Simulation summary

- CuBa2O2Br [No. 166]: r2SCAN+rVV10 energy above the ground-state hull 0.0 meV atom⁻¹, cohesive energy 4.90 eV atom⁻¹, density 4.85 g/cm³
- NpK5O6 [No. 12]: r2SCAN energy above the ground-state hull 0.0 meV atom⁻¹, cohesive energy 4.36 eV atom⁻¹, density 4.08 g/cm³, formation energy E_f calculated with spin–orbit coupling (SOC) -2.257 eV atom⁻¹